DFT results

| formula | space group | functional | mean nearest-neighbour distance of S [Å] | mean nearest-neighbour distance of Se [Å] |
|---|---|---|---|---|
| K3NbO2SeS | Cm | DFT-HSE06 | 2.331 | 2.480 |